DFT (r2SCAN) predicts that the (101) surface of As4BeGe2Zn [I-42m] (half a layer of Zn termination above As) has an isotropic part of the surface stress tensor (positive for tension) of 1.5 N/m.
DFT (r2SCAN) predicts that the (0001) surface of calcium nickel boride (Ca3Ni7B2) [R-3m] (half a layer of Ni termination above Ca) has an isotropic part of the surface stress tensor (positive for tension) of 2.0 N/m.